At the r²SCAN level, the (0001) surface of SrCa2LaAu4 (R-3m) (ending in half a plane of Au over Sr) shows a work function of 2.7 eV.

At the r²SCAN level, epsilon1-copper germanide (Pmmn) shows a magnetic moment per atom of 0.0 μ_B/atom.

According to r²SCAN+U, Ca2MnGeO6 (P21/c) has an elastic stiffness C44 of 137 GPa, an elastic stiffness C55 of 124 GPa, an elastic stiffness C66 of 99.9 GPa, an elastic stiffness C15 of -3.8 GPa, an elastic stiffness C25 of -4.0 GPa and an elastic stiffness C35 of 7.9 GPa.

At the r²SCAN level, ordered NaIn0.75Ga0.25O2 (R-3m) shows an average QTAIM charge of Na of 0.87 e, an average QTAIM charge of In of 1.88 e, an average QTAIM charge of Ga of 1.92 e and an average QTAIM charge of O of -1.38 e.

According to r²SCAN + spin-orbit coupling, holes in NiHg4 (Im-3m) (remark: The undoped crystal's own electrons and holes change the coefficient by 10 μV/K or more up to 10²¹ per cm³ at 300 K, up to 10²¹ at 600 K and up to 10²¹ at 900 K, and the second set's often at heavier doping and lower temperature too. Those values hang on the overlap, and on giving electrons and holes the same relaxation time) has a (PF/τ)_max (300 K) of 0.081 ×10¹⁰ W/(m K² s), a (PF/τ)_max (600 K) of 0.42 ×10¹⁰ W/(m K² s) and a (PF/τ)_max (900 K) of 0.64 ×10¹⁰ W/(m K² s).

According to HSE06, C at the Al position next to Y at the Al position in sapphire (alumina) has a metastable (-/2-) CTL above the VBM of 6.18 eV and a metastable (-/2-) CTL below the CBM of 1.93 eV.

At the GGA-PBEsol level, a (010) film of Pd8AgZn2 (about 10 Å thick (on the ordered crystal's own axes), with Ni for the outermost Pd) (remark: doubtful: the cells may differ in a second way, such as a distortion that only some of them made, so their differences needn't come from the stated change) shows a shortest interatomic distance between a substituted site and the remainder of the film of 2.398 Å.

According to r²SCAN+rVV10, Sr3SeS2 (P-3m1) (at 300 K) has a third- to second-order force ratio F3/F2 in percent at classical thermal displacements of 18, a percentage share of four-phonon interactions in the scattering of heat-conducting phonons of 9 and a percentage contribution of tunneling to thermal conductivity of 1.